When BaCo2SbAs (space group I4mm) is calculated with PBEsol+DMFT, the electronic heat capacity coefficient γ is 17.385 mJ/(mol K²). When CoPtSe4 (space group C2/m) is calculated with r2SCAN+rVV10, the energy above hull is 27 meV/atom, the cohesive energy is 4.03 eV/atom, the states at Fermi level is 0.24 per eV per atom, the unenhanced Sommerfeld coefficient is 3.36 mJ/(mol K²), the density is 8.25 g/cm³ and the formation energy with spin-orbit coupling is -0.374 eV/atom.